Simulation summary

As4GeS8 in F-43m, at 4.5 GPa by PBEsol+D3 => mean electron effective mass 0.26 electron masses
NiCeRbSe3 in Cmcm, orthorhombic by r2SCAN+rVV10 => mean electron effective mass 14.00 electron masses
SnGeSi2O8 in C2/m, monoclinic by v2-sregTM => mean electron effective mass 0.31 electron masses
LaTeO4F in C2/m, monoclinic by SG4 => mean electron effective mass 0.98 electron masses
LaP7 in P2_1/c, monoclinic by r²SCAN => mean electron effective mass 0.91 electron masses
YNaSSe in R3m, rhombohedral by mBJ => mean electron effective mass 0.65 electron masses
Ga4Sb3PS4 in Cm, monoclinic by GGA-PBEsol => mean electron effective mass 0.38 electron masses
NiMn5(PO4)6 in R3 by r2SCAN+U => mean electron effective mass 1.20 electron masses
YCuGeSe3 in Cmcm by r²SCAN => mean electron effective mass 0.43 electron masses
langbeinite-type W3Mg2Cs2O12 by r²SCAN => mean electron effective mass 3.30 electron masses
Ge2S5 in P-1, triclinic by r2SCAN+rVV10 => mean electron effective mass 0.83 electron masses
InRb2Cs3Cl6 in C2/m, monoclinic by r2SCAN+rVV10 => mean electron effective mass 0.79 electron masses
RbK3Se2O6 in P-3, trigonal by r²SCAN => mean electron effective mass 1.50 electron masses
SnAt2 in R-3m, on the lattice of PbAt2 by rVV10 => mean electron effective mass 0.19 electron masses
Cs3Ce2TbS6 in C2/m by r2SCAN+rVV10 => mean electron effective mass 0.60 electron masses
C15H10N4 in P-1 by r2SCAN+rVV10 => mean electron effective mass 9.00 electron masses
Ba2CrNbO6 in P63/mmc by r2SCAN+U => mean electron effective mass 1.50 electron masses
Zr2S4Br3Cl in P1, triclinic by rev-vdW-DF2 => mean electron effective mass 2.53 electron masses
TaFrB2O6 in Pmn2_1, orthorhombic by r²SCAN => mean electron effective mass 0.81 electron masses
In3SeBr7 in P3m1 by r2SCAN+rVV10 => mean electron effective mass 0.40 electron masses
Li2Tl2ThS4 in C2/m by r²SCAN => mean electron effective mass 0.58 electron masses
K2CeAcSe4 in P2/m by r2SCAN+rVV10 => mean electron effective mass 22.00 electron masses
anatase (TiO2) by r²SCAN => mean electron effective mass 0.66 electron masses [expt.: electron mass 1 m_e (anatase, approximate)]
NaCa2ReO6 in P21/c by r²SCAN => mean electron effective mass 1.90 electron masses
CrCl2 in Pnnm, orthorhombic by r2SCAN+U => mean electron effective mass 2.90 electron masses
Ti3Sr2BaO9 in P-3m1, trigonal, +2.4% uniaxial strain along [11-20] by GGA-PBEsol (remark: doubtful: the result may have an error that comes from the set-up or the analysis) => mean electron effective mass 0.55 electron masses
Ga2CoGeO6 in C2/c, monoclinic by r2SCAN+U => mean electron effective mass 0.30 electron masses
Na4TlIn3O8 in R-3m by r²SCAN => mean electron effective mass 0.31 electron masses
BiZnCaH in P3m1, trigonal by GGA-PBEsol => mean electron effective mass 0.21 electron masses
Mg2K2SeS2 in C2/m, monoclinic by r2SCAN+rVV10 => mean electron effective mass 0.33 electron masses
CrVO4-type VInO4 by r²SCAN (remark: doubtful) => mean electron effective mass 2.23 electron masses
OsSe2 in C2/m, monoclinic by r2SCAN+rVV10 => mean electron effective mass 1.10 electron masses